Calculated properties

With r2SCAN+SOC, we obtain for Mo5Nb3 in Im-3m a D(E) averaged from about 0.4 eV below to about 0.4 eV above E_F of 0.545 states/eV per atom.
Calculations on CuPSe in Pnma with r2SCAN+SOC yield a D(E) averaged from about 0.4 eV below to about 0.4 eV above E_F of 0.186 states/eV per atom.
Calculations on phosphorus substituting for sulfur in a sheet of NbS2 (1 out of 24) with GFN1-xTB (tight binding) yield a D(E) averaged from about 0.4 eV below to about 0.4 eV above E_F of 0.760 states/eV per atom.
With DFT-PBEsol, we obtain for BeCu2Se3SiTe in P1 (P1 configuration, 50% heteroatomic pairs) a D(E) averaged from about 0.4 eV below to about 0.4 eV above E_F of 0.255 states/eV per atom and a configurational energy relative to the ordered P1 structure containing 67% unlike pairs of 101.7 meV per atom.
With DFT-PBEsol, we obtain for Mn substituting for Ni (6-fold site) in ScNi5 in P6/mmm (10% Mn) a D(E) averaged from about 0.4 eV below to about 0.4 eV above E_F of 1.118 states/eV per atom, a spin polarization around the Fermi energy of -15.16 %, a net spin magnetic moment per cell of 4.933 Bohr magnetons and a maximum spin magnetic moment on a single atom of 2.897 Bohr magnetons.
With DFT-PBEsol, we obtain for rhodium substituting for nickel (site 1 of 2) in Ni4O8Sr in R-3m (1 out of 8) a D(E) averaged from about 0.4 eV below to about 0.4 eV above E_F of 0.615 states/eV per atom, a spin polarization around the Fermi energy of 37.30 %, a net spin magnetic moment per cell of 2.829 Bohr magnetons and a maximum spin magnetic moment on a single atom of 1.115 Bohr magnetons.
With SG4, we obtain for a neutral carbon monovacancy (site 2 of 2) in C4HfSiTi6 in P-6m2 (48-atom simulation cell) a D(E) averaged from about 0.4 eV below to about 0.4 eV above E_F of 0.509 states/eV per atom.
Calculations on MoNb2Se4Te2 in P3m1 with rVV10 (remark: doubtful) yield a D(E) averaged from about 0.4 eV below to about 0.4 eV above E_F of 0.622 states/eV per atom.
Calculations on Ir3NiSi2 in P-4m2 with DFT (r2SCAN) yield a D(E) averaged from about 0.4 eV below to about 0.4 eV above E_F of 0.562 states/eV per atom.
Calculations on C26H12Br4GaS14 in P21/m with SOGGA yield a D(E) averaged from about 0.4 eV below to about 0.4 eV above E_F of 0.056 states/eV per atom.
Calculations on Sc2Hf5ZrN8 in I4/mmm (-3% biaxial strain in the (110) plane) with DFT (r2SCAN) yield a D(E) averaged from about 0.4 eV below to about 0.4 eV above E_F of 0.263 states/eV per atom, a strain-induced change in total energy of 47.66 meV per atom and an avg. in-plane stress (+ = tension) of -23.48 GPa.
Calculations on C14 Ir2Mg with r2SCAN+D3(BJ)-ATM yield a D(E) averaged from about 0.4 eV below to about 0.4 eV above E_F of 0.685 states/eV per atom.